First-principles data

CaNi₃In₂ [P6/mmm] / DFT-LDA / cell volume V (6 atoms): 99.19 Å³
Sc₆FeSb₂ [P-62m] / WC / unit cell volume (Z = 1): 191.3 Å³
SbAlPAs [Cm] / MACE-MPA-0 (machine-learned potential) / unit cell volume (Z = 4): 392.2 Å³
Y₂Te₃ [P2₁/m] / DFT (PBE) / cell volume V (Z = 4): 742.2 Å³ / volume per atom: 37.11 Å³
TlCu₃S₂ [C2/m] / HISS / conventional cell volume (Z = 4): 443.9 Å³
MoAlN₂ [I4₁/amd] / DFT (r2SCAN) / conventional cell volume: 148.9 Å³ / number of formula units Z: 4
SnGe2Si3N8 [Pm] / DFT (PBEsol) / volume of the conventional unit cell (14 atoms): 168.2 Å³ / volume per atom: 12.01 Å³
Pb₂ZnN₂ [I4/mmm] / DFT (PBEsol) / unit cell volume: 178.5 Å³ / number of atoms in the cell: 10
CsK₂Cu₃As₂ [R-3m] / r2SCAN+SOC / volume of the conventional unit cell (hexagonal axes): 623.4 Å³ / number of formula units Z: 3
wurtzite MgO [P6₃mc] / MACE-MPA-0 (machine-learned potential) / unit cell volume (Z = 2): 48.44 Å³ / volume per atom: 12.11 Å³
PrLuO₃ perovskite / DFT (r2SCAN) / unit cell volume: 288.6 Å³ / number of formula units Z: 4
PdS [P4₂/mmc] / PET-MAD-S 1.6 (machine-learned potential) / cell volume: 75.13 Å³ / number of atoms in the cell: 4